When P1 Pt1 Ru1 (F4̄3m) is calculated with PET-OMAD-S (machine-learned potential), the unit cell volume is 170.5 Å³, the number of atoms in the cell is 12 and the volume per atom is 14.21 Å³.
We ran r2SCAN+rVV10 on Ba1 In3 Ir2 (Cmcm) and found that its volume of the unit cell is 555.6 Å³ and its number of atoms in the cell is 24.
We ran DFT-r2SCAN on F6 Sn1 Sr1 (R3̄) and found that its conventional cell volume (hexagonal axes) is 477.1 Å³ and its number of atoms in the cell is 24.
We ran r2SCAN+D3(BJ) on In3 N2 (C2/m) and found that its volume of the unit cell (Z = 2) is 150.7 Å³ and its volume per atom is 15.07 Å³.
When Ag2 Ca4 Ga1 (R3̄m) is calculated with r2SCAN+D3(BJ), the unit cell volume (hexagonal axes, Z = 3) is 571.6 Å³.
When Fe5 Pd4 Ru1 (Cmmm) is calculated with DFT-PBEsol, the cell volume is 258.7 Å³ and the number of formula units Z is 2.
We ran r2SCAN+rVV10 on Ca1 Ge2 Li2 (I4/mmm) and found that its cell volume V (Z = 2) is 198.4 Å³.
We ran SCAN+rVV10 on Bi1 Sb1 Se3 (P2/m) and found that its conventional cell volume (10 atoms) is 280.6 Å³.
When Bi3 Ca7 O2 (Cmmm) is calculated with r2SCAN+rVV10, the unit cell volume (Z = 2) is 588.7 Å³ and the volume per atom is 24.53 Å³.
When Fe1 O1 Sr3 (Pm3̄m) is calculated with DFT-PBEsol, the volume of the conventional unit cell (5 atoms) is 128.7 Å³.
We ran DFT-PBEsol on RbGeI₃ (rubidium germanium iodide) (Pm3̄m) and found that its conventional cell volume (Z = 1) is 200.1 Å³ and its volume per atom is 40.02 Å³.
When C2GeSi (C2/m) is calculated with DFT-r2SCAN, the cell volume is 192.3 Å³ and the number of formula units Z is 4.
We ran DFT-PBEsol on Al1 Eu2 Zn7 (P4̄m2) and found that its volume of the unit cell is 185.4 Å³ and its number of formula units Z is 1.
When Ag1 Ba4 Cu1 In2 O8 (I4/mmm) is calculated with DFT-PBEsol, the unit cell volume is 593.5 Å³, the number of atoms in the cell is 32 and the volume per atom is 18.55 Å³.
We ran DFT-PBEsol on TaAu5 (Cmmm) and found that its cell volume V (Z = 2) is 205.3 Å³.
We ran r2SCAN+U on O23 Pb8 Ti8 (Pm) and found that its conventional cell volume (Z = 1) is 520.3 Å³.